Within r²SCAN+rVV10, Na3AsSe3 (space group P213) is found to have an electron DOS mass m$_{de}$ of 14 mₑ, a CB effective density of states at 300 K of 1.3e+21 cm^-3, an energy offset of the second conduction band from the first of 0.00 eV, an effective mass of holes of 4.9 mₑ, a hole DOS effective mass of 12 mₑ and a N$_V$ (300 K) of 9.8e+20 cm^-3.
InPd$_5$ (space group No. 12) was studied in r2SCAN, where its ε′(633 nm) equals -9.1 and its imaginary part of the dielectric function at 633 nm equals 18.
Within HSE06, WMoCr2C2 (space group Pm) is found to have a bulk modulus B of 327 GPa.
Within r²SCAN+rVV10, pentahydrite (MgSO$_4$·5H$_2$O) is found to have an elastic constant C$_{45}$ of 0.2 GPa, an elastic constant C$_{46}$ of 3.8 GPa and an elastic constant C$_{56}$ of 1.9 GPa.
Within r2SCAN, NbV5Sn2 (space group P-4m2) is found to have a D(E$_F$) with spin-orbit interaction of 0.80 per eV per atom.
Within r2SCAN, the delafossite CuLaO$_2$ (02-21) surface (space group No. 166) (outermost layer a half layer of La, subsurface O) is found to have an E − E$_{VBM}$ of occupied surface states of 0.15 eV, an unoccupied surface-state position below the conduction band edge of 0.51 eV and an isotropic surface stress f (tensile positive) of -0.2 N/m.
ML MoSe$_2$ contacted by Mo (111) was studied in r²SCAN+rVV10, where its unrelaxed interfacial cleavage energy equals 1.681 J/m², its interfacial spacing equals 2.071 angstrom, its contact work function equals 4.025 eV and its VL shift on addition of the two-dimensional layer equals 0.489 eV.
Within r2SCAN, Ti3GaC (space group Cmcm) (-2.4% uniaxial strain along [001]) is found to have a cell volume per atom of 13.9 Å³/atom.
A substitutional Ga atom neighboring a substitutional N atom ($\mathrm{Ga_{Si}}$–$\mathrm{N_{Si}}$) in diamond cubic silicon (space group No. 227) was studied in HSE06, where its binding energy E$_b$ (p-type limit, E$_F$ = E$_v$, energy cost of separating the pair) equals 1.28 eV, its binding energy E$_b$ (E$_F$ = E$_v$ + E$_g$/2, energy cost of separating the pair) equals 1.18 eV, its binding energy E$_b$ (n-type limit, E$_F$ = E$_c$, energy cost of separating the pair) equals 0.39 eV and its binding energy E$_b$ (neutral defects, energy cost of separating the pair) equals 1.75 eV.
Within HSE06, CaNb$_4$O$_{10}$ (space group No. 1) (temperature: 300) is found to have a c-axis κ$_l$ at T = 300 K obtained by solving the BTE at the HSE06 level of 2.92 W/(m·K).
HoV6Sn6 (space group P6/mmm) was studied in r2SCAN (remark: 4f levels left out), where its calculated E$_g$ (with SOC) equals 0.00 eV.
Within r²SCAN+D4, CdK$_2$STe$_3$Th (space group No. 6) is found to have a conduction-band effective mass of 0.61 mₑ.
Ni$_5$O$_8$ (space group No. 166) was studied in r²SCAN+U, where its E$_f$ equals -0.90 eV/atom.
Within HSE06, Na3Er(PO4)2 (space group C2/m) (remark: 4f levels left out) is found to have a calculated electronic band gap of 6.67 eV.
AlF$_5$Tl$_2$ (space group No. 63) was studied in r2SCAN, where its conduction-band effective mass equals 0.75 mₑ.
Within PBEsol, CuGe$_2$NiY (space group No. 119) is found to have an E$_f$ of -0.66 eV/atom.
C$_2$H$_6$Cd (space group No. 14) was studied in r²SCAN + SOC, where its energy separation of the spin-split valence bands equals 0.00 meV, its spin-splitting parameter α of the valence band equals 0.00 eV Å, its conduction-electron spin splitting equals 0.00 meV and its CB spin-splitting coefficient α equals 0.00 eV Å.
Na2MnNpCl8 (space group P2/m) was studied in r²SCAN+U, where its cell volume per atom equals 26.7 Å³/atom.
Within r2SCAN, Mg2Rh2Zn3 (space group C2/m) is found to have a calculated electronic band gap of 0.00 eV.
CaZnOS (calcium zinc oxysulfide) (space group No. 186) was studied in r2SCAN, where its bulk modulus B equals 78 GPa.
Within r²SCAN+rVV10, P-4m2 HgCdTe2(100) [zincblende (110)] on P43212 ZnP2(001) is found to have a work of separation W$_{sep}$ of 0.42 J/m², a d$_{min}$ (film–substrate) of 2.49 angstrom and an interface dipole barrier of 0.19 eV.
Within r2SCAN, Sc4VCr7B8C4 (space group Amm2) is found to have an E$_f$ of -0.48 eV/atom.
Within r2SCAN, Ag$_2$InS$_4$Sc (space group No. 82) (remark: signs depend on the cell's orientation) is found to have a piezoelectric coefficient d$_{14}$ of 17.5 pC/N, a piezoelectric coefficient d$_{15}$ of -0.7 pC/N, a piezoelectric coefficient d$_{31}$ of -0.8 pC/N and a piezoelectric coefficient d$_{36}$ of 11.4 pC/N.
Within r²SCAN+U+rVV10, TlCuMnCl5 (space group C2/c) is found to have a net magnetic moment μ of 0.50 μ_B/atom.